DFT results

trigonal InSb4Te7 (space group #164) was studied in r2SCAN+rVV10, where its per-atom electron population of the occupied Te(5s) states equals 1.8, its E_F-referenced center of mass of the occupied Te 5s partial DOS equals -11.41 eV, its per-atom electron population of the occupied Te(5p) states equals 4.2 and its E_F-referenced center of mass of the occupied Te 5p partial DOS equals -2.94 eV.
orthorhombic Al8Co2Pr (space group #55) was studied in r2SCAN, where its per-atom electron population of the occupied Pr(5d) states equals 2.5, its E_F-referenced center of mass of the occupied Pr 5d partial DOS equals -2.92 eV, its per-atom electron population of the occupied Co(3d) states equals 8.1, its E_F-referenced center of mass of the occupied Co 3d partial DOS equals -2.17 eV, its per-atom electron population of the occupied Al(3p) states equals 2.1 and its E_F-referenced center of mass of the occupied Al 3p partial DOS equals -3.99 eV.
Within r2SCAN, orthorhombic Al5Ni6Mn (space group #65) is found to have a per-atom electron population of the occupied Mn(3d) states of 5.6, an E_F-referenced center of mass of the occupied Mn 3d partial DOS of -3.09 eV, a per-atom electron population of the occupied Ni(3d) states of 8.9, an E_F-referenced center of mass of the occupied Ni 3d partial DOS of -2.40 eV, a per-atom electron population of the occupied Al(3p) states of 2.5 and an E_F-referenced center of mass of the occupied Al 3p partial DOS of -4.44 eV.
monoclinic C14H10CdN6O6 (space group #15) was studied in r2SCAN+rVV10, where its per-atom electron population of the occupied N(2p) states equals 2.9, its centre of gravity of the occupied N 2p states with respect to the top of the valence band equals -5.06 eV, its per-atom electron population of the occupied H(1s) states equals 0.7 and its centre of gravity of the occupied H 1s states with respect to the top of the valence band equals -5.98 eV.
orthorhombic Sn3O2F2 (space group #62) was studied in r2SCAN+rVV10, where its per-atom electron population of the occupied F(2p) states equals 5.6 and its centre of gravity of the occupied F 2p states with respect to the top of the valence band equals -4.35 eV.
tetragonal GaTi4Si (space group #124) was studied in r2SCAN, where its per-atom electron population of the occupied Ti(3d) states equals 2.9, its E_F-referenced center of mass of the occupied Ti 3d partial DOS equals -1.03 eV, its per-atom electron population of the occupied Ga(4s) states equals 1.1, its E_F-referenced center of mass of the occupied Ga 4s partial DOS equals -6.70 eV, its per-atom electron population of the occupied Ga(4p) states equals 2.7 and its E_F-referenced center of mass of the occupied Ga 4p partial DOS equals -2.50 eV.
orthorhombic IF7 (space group #41) was studied in r2SCAN+rVV10, where its per-atom electron population of the occupied I(5p) states equals 1.3, its centre of gravity of the occupied I 5p states with respect to the top of the valence band equals -6.53 eV, its per-atom electron population of the occupied F(2p) states equals 5.5 and its centre of gravity of the occupied F 2p states with respect to the top of the valence band equals -2.64 eV.
Within r2SCAN+U, tetragonal Li2VO9S2 (space group #108) is found to have a per-atom electron population of the occupied V(3d) states of 3.0, a centre of gravity of the occupied V 3d states with respect to the top of the valence band of -2.72 eV, a per-atom electron population of the occupied S(3p) states of 1.2, a centre of gravity of the occupied S 3p states with respect to the top of the valence band of -7.15 eV, a per-atom electron population of the occupied O(2p) states of 4.9 and a centre of gravity of the occupied O 2p states with respect to the top of the valence band of -3.79 eV.
Within r2SCAN+U, monoclinic MnZnGe2O6 (space group #14) is found to have a per-atom electron population of the occupied Ge(4p) states of 1.0, a centre of gravity of the occupied Ge 4p states with respect to the top of the valence band of -5.58 eV, a per-atom electron population of the occupied O(2p) states of 5.1 and a centre of gravity of the occupied O 2p states with respect to the top of the valence band of -3.94 eV.
Within r2SCAN, tetragonal Sn5Y8Sb (space group #82) is found to have a per-atom electron population of the occupied Sb(5s) states of 1.5, an E_F-referenced center of mass of the occupied Sb 5s partial DOS of -10.00 eV, a per-atom electron population of the occupied Sb(5p) states of 3.8 and an E_F-referenced center of mass of the occupied Sb 5p partial DOS of -3.15 eV.
Within r2SCAN+rVV10, monoclinic C14H11N3S (space group #5) is found to have a per-atom electron population of the occupied S(3p) states of 4.3 and a centre of gravity of the occupied S 3p states with respect to the top of the valence band of -1.36 eV.
Within r2SCAN+rVV10, C10H12N4O5S (space group P1) is found to have a per-atom electron population of the occupied N(2p) states of 3.6, a centre of gravity of the occupied N 2p states with respect to the top of the valence band of -5.45 eV, a per-atom electron population of the occupied S(3p) states of 3.8 and a centre of gravity of the occupied S 3p states with respect to the top of the valence band of -3.76 eV.
Ca2FeSbO6 (space group I4/m) was studied in r2SCAN+U, where its per-atom electron population of the occupied O(2p) states equals 5.2 and its centre of gravity of the occupied O 2p states with respect to the top of the valence band equals -2.39 eV.
monoclinic In2Cs3H4 (space group #15) was studied in r2SCAN+rVV10, where its per-atom electron population of the occupied Cs(5p) states equals 6.0, its E_F-referenced center of mass of the occupied Cs 5p partial DOS equals -10.12 eV, its per-atom electron population of the occupied In(5s) states equals 1.3, its E_F-referenced center of mass of the occupied In 5s partial DOS equals -5.33 eV, its per-atom electron population of the occupied In(5p) states equals 2.2 and its E_F-referenced center of mass of the occupied In 5p partial DOS equals -2.31 eV.
orthorhombic BeLi2Cl4 (space group #62) was studied in r2SCAN, where its per-atom electron population of the occupied Cl(3p) states equals 5.5 and its centre of gravity of the occupied Cl 3p states with respect to the top of the valence band equals -1.39 eV.
tetragonal Ga2PtNiLa (space group #129) was studied in r2SCAN, where its per-atom electron population of the occupied Pt(5d) states equals 8.9, its E_F-referenced center of mass of the occupied Pt 5d partial DOS equals -3.62 eV, its per-atom electron population of the occupied Ga(4s) states equals 1.2, its E_F-referenced center of mass of the occupied Ga 4s partial DOS equals -6.76 eV, its per-atom electron population of the occupied Ga(4p) states equals 2.2 and its E_F-referenced center of mass of the occupied Ga 4p partial DOS equals -3.00 eV.